First-principles data

HSE06+D3(BJ) run on C10H6N2O4 (space group P-1) finished: unit cell volume = 459.9 Å³, number of atoms in the cell = 44, volume per atom = 10.45 Å³
rigid-ion Morse (force field) run on Sc2O3 (space group R3m) finished: unit cell volume (hexagonal axes) = 189.8 Å³, number of formula units Z = 3
HISS run on Co2Zn2Ge (space group P-3m1) finished: unit cell volume = 65.22 Å³, number of atoms in the cell = 5
PBEsol run on Zr2ZnGa (space group P4/mmm) finished: unit cell volume = 71.72 Å³, number of formula units Z = 1
r2SCAN+D3(BJ) run on Rb2HfI6 (space group R-3) finished: unit cell volume (hexagonal axes, 27 atoms) = 1143 Å³
LDA run on V4Au (space group I4/m) finished: unit cell volume = 133.4 Å³, number of atoms in the cell = 10
r²SCAN run on HfZr2N4 (space group Cmc21) finished: unit cell volume (28 atoms) = 339.4 Å³
r2SCAN+D3 run on CaC2-type BaC2 finished: unit cell volume (6 atoms) = 137.1 Å³
PBE run on Li3Te4SbO12 (space group P1) finished: unit cell volume = 295.8 Å³, number of atoms in the cell = 20
PBE run on BeGa2P2S (space group P-6m2) finished: unit cell volume = 117.0 Å³, number of formula units Z = 1
PBEsol run on NiCu2Zn (space group P4/mmm) finished: unit cell volume (Z = 1) = 45.74 Å³
r²SCAN run on Mg5CdTe2SSe3 (space group Pmm2) finished: unit cell volume (Z = 1) = 268.9 Å³
HSE06+D3 run on La2SeF4 (space group R-3m) finished: unit cell volume (hexagonal axes, Z = 3) = 342.7 Å³
HSE06 run on Na3TaS2Se2 (space group Fmm2) finished: unit cell volume = 800.6 Å³, number of atoms in the cell = 32
PBEsol run on CdCr2S4 thiospinel finished: unit cell volume = 1047 Å³, number of formula units Z = 8
PBEsol run on CsPbI2Cl (space group Pmn2_1) finished: unit cell volume (Z = 4) = 801.6 Å³
r²SCAN run on Nb4AlC2As (space group P-6m2) finished: unit cell volume (8 atoms) = 116.1 Å³
PBEsol run on CaPtAl2 (space group R3m) finished: unit cell volume (hexagonal axes) = 251.8 Å³, number of atoms in the cell = 12, volume per atom = 20.98 Å³
MS-B86bl run on NbNiIrPt (space group Pmmm) finished: unit cell volume (Z = 1) = 56.48 Å³, volume per atom = 14.12 Å³
r2SCAN+rVV10 run on TlPb15Se16 (space group Im-3m) finished: unit cell volume (64 atoms) = 1845 Å³
PET-OMat-S (machine-learned potential) run on In3AlN4 (space group Pm) finished: unit cell volume = 116.5 Å³, number of formula units Z = 1
r²SCAN run on Mn6SiB2 (space group Immm) finished: unit cell volume = 376.9 Å³, number of formula units Z = 4
r²SCAN run on Zr2MoCu (space group P4/mmm) finished: unit cell volume (Z = 1) = 72.07 Å³
HISS run on Pd5AuAg2 (space group P2/m) finished: unit cell volume (Z = 1) = 126.9 Å³